DFT results

In2NP in P-6m2, No. 187 by rVV10 → volume of the unit cell (4 atoms) 101.8 Å³
Pd5MgSc2 in Pbam, No. 55 by r2SCAN → volume of the conventional unit cell 257.1 Å³, number of atoms in the cell 16
SnAg2AsSe4 in P1, No. 1 by PBEsol → volume of the conventional unit cell 173.8 Å³, number of atoms in the cell 8, volume per atom 21.73 Å³
MgCd5Se4Te2 in P31m by PBEsol → volume of the unit cell (12 atoms) 356.6 Å³, volume per atom 29.72 Å³
Ag2TlAlS4 in I-4 by PBEsol → unit cell volume (16 atoms) 363.3 Å³
PdTaTi2 in P4/mmm, No. 123 by MACE-MPA-0 (machine-learned potential) → unit cell volume 66.45 Å³, number of formula units Z 1
InNi2Ti2P in R3m, No. 160 by LDA → unit cell volume (hexagonal axes, Z = 3) 264.2 Å³
CuAu-ordered InGaP2 in P-4m2 by PBEsol → conventional cell volume 90.51 Å³, number of atoms in the cell 4
CrNiCdO4 in Imma, No. 74 by r2SCAN → volume of the conventional unit cell 313.0 Å³, number of formula units Z 4
Al3PdZr2 in P6_3/mmc, No. 194 by PBEsol → volume of the conventional unit cell 203.4 Å³, number of formula units Z 2
AlSc3N4 in Pm-3m, No. 221 by LDA → conventional cell volume 82.50 Å³, number of formula units Z 1, volume per atom 10.31 Å³
barium zirconium sulfide in P6_3/mmc, No. 194 by MACE-MPA-0 (machine-learned potential) → cell volume V 265.5 Å³, number of formula units Z 2